Simulation summary

PET-OMat-S (machine-learned potential) run on iron nickel tin germanide Fe5NiSnGe (Amm2) finished: unit-cell volume (Z = 2) = 206.7 Å³, volume per atom = 12.92 Å³
r2SCAN meta-GGA run on Ta-Cr compound TaCr (P6_3/mmc) finished: cell volume = 181.1 Å³, number of atoms in the cell = 12
r2SCAN+D3(BJ)-ATM run on copper cadmium aluminum telluride CuCdAlTe3 (Cm) finished: unit cell volume = 352.7 Å³, number of atoms in the cell = 12
DFT (PBEsol) run on gupeiite (triiron silicide) finished: cell volume V (16 atoms) = 169.2 Å³